La₂RuPdC (#123) by DFT (r2SCAN) -> states at the Fermi level per eV per atom of its element (La 5d) 0.46, states at the Fermi level per eV per atom of its element (La 4f) 0.052, states at the Fermi level per eV per atom of its element (Ru 4d) 0.68, states at the Fermi level per eV per atom of its element (Pd 4d) 0.18, states at the Fermi level per eV per atom of its element (C 2p) 0.29
Li₂Rh (#191) by DFT (r2SCAN) -> states at the Fermi level per eV per atom of its element (Rh 4d) 0.59
As₁₀Te₃ (#166) by r2SCAN+rVV10 -> states at the Fermi level per eV per atom of its element (As 4s) 0.015, states at the Fermi level per eV per atom of its element (As 4p) 0.079, states at the Fermi level per eV per atom of its element (Te 5s) 0.010, states at the Fermi level per eV per atom of its element (Te 5p) 0.050
FeIr4Ga3 (P4/mmm) by DFT (r2SCAN) -> states at the Fermi level per eV per atom of its element (Fe 3d) 1.17, states at the Fermi level per eV per atom of its element (Ir 5d) 0.53, states at the Fermi level per eV per atom of its element (Ga 4s) 0.016, states at the Fermi level per eV per atom of its element (Ga 4p) 0.097
Ti₃PdC (#63) by DFT (r2SCAN) -> states at the Fermi level per eV per atom of its element (Ti 3d) 0.74, states at the Fermi level per eV per atom of its element (Pd 4d) 0.19, states at the Fermi level per eV per atom of its element (C 2p) 0.056
Sc3ZrO (Cm) by DFT (r2SCAN) -> states at the Fermi level per eV per atom of its element (Sc 3d) 0.55, states at the Fermi level per eV per atom of its element (Zr 4d) 0.88, states at the Fermi level per eV per atom of its element (O 2p) 0.031
Co5PdS8 (F-43m) by DFT (r2SCAN) -> states at the Fermi level per eV per atom of its element (Co 3d) 0.36, states at the Fermi level per eV per atom of its element (Pd 4d) 0.75, states at the Fermi level per eV per atom of its element (S 3p) 0.26
EuRhIn (#62) by DFT (r2SCAN) -> states at the Fermi level per eV per atom of its element (Eu 5d) 0.38, states at the Fermi level per eV per atom of its element (Eu 4f) 0.89, states at the Fermi level per eV per atom of its element (Rh 4d) 0.49, states at the Fermi level per eV per atom of its element (In 5s) 0.056, states at the Fermi level per eV per atom of its element (In 5p) 0.45
TiTaMnFe (F-43m) by DFT (r2SCAN) -> states at the Fermi level per eV per atom of its element (Ti 3d) 0.20, states at the Fermi level per eV per atom of its element (Ta 5d) 0.14, states at the Fermi level per eV per atom of its element (Mn 3d) 0.21, states at the Fermi level per eV per atom of its element (Fe 3d) 0.13
CaNi₅Zn₇ (#44) by DFT (r2SCAN) -> states at the Fermi level per eV per atom of its element (Ca 3d) 0.32, states at the Fermi level per eV per atom of its element (Ni 3d) 0.47, states at the Fermi level per eV per atom of its element (Zn 3d) 0.009
La₂NiGe (#62) by DFT (r2SCAN) -> states at the Fermi level per eV per atom of its element (La 5d) 0.68, states at the Fermi level per eV per atom of its element (La 4f) 0.074, states at the Fermi level per eV per atom of its element (Ni 3d) 0.31, states at the Fermi level per eV per atom of its element (Ge 4s) 0.012, states at the Fermi level per eV per atom of its element (Ge 4p) 0.28
Ce₂CmO₆ (#164) by DFT (r2SCAN) -> states at the Fermi level per eV per atom of its element (Ce 5d) 0.010, states at the Fermi level per eV per atom of its element (Ce 4f) 0.036, states at the Fermi level per eV per atom of its element (Cm 6d) 0.024, states at the Fermi level per eV per atom of its element (Cm 5f) 0.70, states at the Fermi level per eV per atom of its element (O 2p) 0.14
Sr2Ag3Sn6 (P-62m) by DFT (r2SCAN) -> states at the Fermi level per eV per atom of its element (Sr 4d) 0.33, states at the Fermi level per eV per atom of its element (Ag 4d) 0.061, states at the Fermi level per eV per atom of its element (Sn 5s) 0.087, states at the Fermi level per eV per atom of its element (Sn 5p) 0.38
tetragonal platinum monoxide by DFT (r2SCAN) -> states at the Fermi level per eV per atom of its element (Pt 5d) 0.19, states at the Fermi level per eV per atom of its element (O 2p) 0.024
Tl₂U₃Te₆ (#12) by r2SCAN+rVV10 -> states at the Fermi level per eV per atom of its element (Tl 6s) 0.001, states at the Fermi level per eV per atom of its element (Tl 6p) 0.024, states at the Fermi level per eV per atom of its element (U 6d) 0.17, states at the Fermi level per eV per atom of its element (U 5f) 1.23, states at the Fermi level per eV per atom of its element (Te 5s) 0.004, states at the Fermi level per eV per atom of its element (Te 5p) 0.13
Nd2Fe12P7 (P-6) by DFT (r2SCAN) -> states at the Fermi level per eV per atom of its element (Nd 5d) 0.33, states at the Fermi level per eV per atom of its element (Fe 3d) 0.69, states at the Fermi level per eV per atom of its element (P 3p) 0.13
Y6WTe2 (P-62m) by r2SCAN+rVV10 -> states at the Fermi level per eV per atom of its element (Y 4d) 0.93, states at the Fermi level per eV per atom of its element (W 5d) 0.75, states at the Fermi level per eV per atom of its element (Te 5s) 0.011, states at the Fermi level per eV per atom of its element (Te 5p) 0.088
CuMnHfSe₄ (#74) by DFT (r2SCAN) -> states at the Fermi level per eV per atom of its element (Cu 3d) 0.25, states at the Fermi level per eV per atom of its element (Mn 3d) 0.35, states at the Fermi level per eV per atom of its element (Hf 5d) 0.16, states at the Fermi level per eV per atom of its element (Se 4p) 0.30
Y₃Ir₄Ge₁₃ (#223) by DFT (r2SCAN) -> states at the Fermi level per eV per atom of its element (Y 4d) 0.35, states at the Fermi level per eV per atom of its element (Ir 5d) 0.24, states at the Fermi level per eV per atom of its element (Ge 4s) 0.048, states at the Fermi level per eV per atom of its element (Ge 4p) 0.29
TaNb₂Ga (#123) by DFT (r2SCAN) -> states at the Fermi level per eV per atom of its element (Ta 5d) 0.34, states at the Fermi level per eV per atom of its element (Nb 4d) 0.53, states at the Fermi level per eV per atom of its element (Ga 4s) 0.017, states at the Fermi level per eV per atom of its element (Ga 4p) 0.089
Tb5CuBi3 (P-62m) by r2SCAN+rVV10 -> states at the Fermi level per eV per atom of its element (Tb 5d) 1.18, states at the Fermi level per eV per atom of its element (Cu 3d) 0.10, states at the Fermi level per eV per atom of its element (Bi 6s) 0.012, states at the Fermi level per eV per atom of its element (Bi 6p) 0.085
LiPa₂PuS₄ (#10) by DFT (r2SCAN) -> states at the Fermi level per eV per atom of its element (Pa 6d) 0.23, states at the Fermi level per eV per atom of its element (Pa 5f) 0.42, states at the Fermi level per eV per atom of its element (Pu 6d) 0.30, states at the Fermi level per eV per atom of its element (Pu 5f) 1.99, states at the Fermi level per eV per atom of its element (S 3p) 0.040
Gd₂Co₁₇ (#166) by DFT (r2SCAN) -> states at the Fermi level per eV per atom of its element (Gd 5d) 0.47, states at the Fermi level per eV per atom of its element (Gd 4f) 0.020, states at the Fermi level per eV per atom of its element (Co 3d) 0.80
Sr₃Mg₂Al₄ (#12) by DFT (r2SCAN) -> states at the Fermi level per eV per atom of its element (Sr 4d) 0.49, states at the Fermi level per eV per atom of its element (Al 3p) 0.57
La₃RuAl (#2) by DFT (r2SCAN) -> states at the Fermi level per eV per atom of its element (La 5d) 0.59, states at the Fermi level per eV per atom of its element (La 4f) 0.070, states at the Fermi level per eV per atom of its element (Ru 4d) 0.25, states at the Fermi level per eV per atom of its element (Al 3p) 0.27
U₃Co₄Ge₇ (#139) by DFT (r2SCAN) -> states at the Fermi level per eV per atom of its element (U 6d) 0.44, states at the Fermi level per eV per atom of its element (U 5f) 1.45, states at the Fermi level per eV per atom of its element (Co 3d) 0.62, states at the Fermi level per eV per atom of its element (Ge 4s) 0.031, states at the Fermi level per eV per atom of its element (Ge 4p) 0.21
La₈Co₃Ag₂ (#10) by DFT (r2SCAN) -> states at the Fermi level per eV per atom of its element (La 5d) 0.92, states at the Fermi level per eV per atom of its element (La 4f) 0.084, states at the Fermi level per eV per atom of its element (Co 3d) 0.37, states at the Fermi level per eV per atom of its element (Ag 4d) 0.051
ScFeZn (#74) by DFT (r2SCAN) -> states at the Fermi level per eV per atom of its element (Sc 3d) 0.71, states at the Fermi level per eV per atom of its element (Fe 3d) 0.72, states at the Fermi level per eV per atom of its element (Zn 3d) 0.015
Rb₂PuO₅ (#123) by DFT (r2SCAN) -> states at the Fermi level per eV per atom of its element (Pu 6d) 0.013, states at the Fermi level per eV per atom of its element (Pu 5f) 0.50, states at the Fermi level per eV per atom of its element (O 2p) 0.49
MgHfZr2C (P4/mmm) by DFT (r2SCAN) -> states at the Fermi level per eV per atom of its element (Hf 5d) 0.70, states at the Fermi level per eV per atom of its element (Zr 4d) 0.69, states at the Fermi level per eV per atom of its element (C 2p) 0.059
Sc₂MnAlC (#123) by DFT (r2SCAN) -> states at the Fermi level per eV per atom of its element (Sc 3d) 0.37, states at the Fermi level per eV per atom of its element (Mn 3d) 0.22, states at the Fermi level per eV per atom of its element (Al 3p) 0.27, states at the Fermi level per eV per atom of its element (C 2p) 0.015
PdN2Se (Cmcm) by r2SCAN+rVV10 -> states at the Fermi level per eV per atom of its element (Pd 4d) 0.31, states at the Fermi level per eV per atom of its element (N 2p) 0.002, states at the Fermi level per eV per atom of its element (Se 4p) 0.28